Simulation summary

Calculations on a nearest-neighbor Y$_\text{Al}$–Si$_\text{Al}$ pair in 2H-aluminium nitride with r2SCAN meta-GGA yield a relative energy of the most stable configuration found at 4.37 Å separation (q = +1, closest pair set to zero) of 0.14 eV.
With r²SCAN+rVV10 with HSE06 band edges, we obtain for In$_\text{Sn}$ in orthorhombic tin monotelluride in Pnma, no. 62 (optimal growth conditions for forming the defect) a formation energy E$_f$ of the defect with charge +1 for a Fermi level at the top of the valence band of 0.89 eV, a formation energy E$_f$ of the defect with charge 0 for a Fermi level at the top of the valence band of 0.62 eV and a formation energy E$_f$ of the defect with charge -1 for a Fermi level at the top of the valence band of 0.62 eV.
With r²SCAN+rVV10, we obtain for Bi4VTe7 in P-3m1 a T$_{MFA}$ of 181 K, a Weiss temperature of 181 K and a magnon bandwidth of 47 meV.
Calculations on AlSiP in R3m (at 600 K) with r2SCAN meta-GGA yield a percentage ratio of third-order to harmonic forces under classical thermal sampling of 21, a % of heat-carrying phonon scattering from 4ph processes of 15 and a percentage contribution of tunneling to thermal conductivity of 0.00.